Computed values

Ga3V2 in No. 2 by PBEsol+DMFT -> electronic heat capacity coefficient γ 6.080 mJ/(mol K²)